DFT results

When Ti$_6$AgSn$_2$ (space group P$\bar{6}$2m) is calculated with DFT (PBEsol), the unit cell volume is 161.3 Å³, the number of atoms in the cell is 9 and the volume per atom is 17.92 Å³.

We ran DFT (r2SCAN) on SrCaZn2 (space group Pmc21) and found that its unit cell volume is 231.9 Å³ and its number of atoms in the cell is 8.

We ran DFT (r2SCAN) on HfTi$_2$Cr$_3$Ge$_3$ (space group Amm2) and found that its unit cell volume is 280.4 Å³, its number of atoms in the cell is 18 and its volume per atom is 15.58 Å³.

We ran DFT (PBEsol) on Mg2SSe (space group Pmn21) and found that its unit cell volume is 193.9 Å³ and its number of formula units Z is 2.

When Tl$_4$BaS$_3$ (space group R$\bar{3}$m) is calculated with r²SCAN+rVV10, the unit cell volume (hexagonal axes) is 731.8 Å³ and the number of atoms in the cell is 24.

When InGa2TeSe2 (space group P3m1) is calculated with MACE-MPA-0+D3(BJ) (machine-learned potential), the unit cell volume is 335.6 Å³ and the number of formula units Z is 2.

We ran DFT (r2SCAN) on ThCoP (space group P6$_3$/mmc) and found that its unit cell volume is 108.0 Å³ and its number of formula units Z is 2.

When W$_3$Ta$_4$ (space group R3m) is calculated with PET-OMat-S (machine-learned potential), the unit cell volume (hexagonal axes) is 374.3 Å³ and the number of atoms in the cell is 21.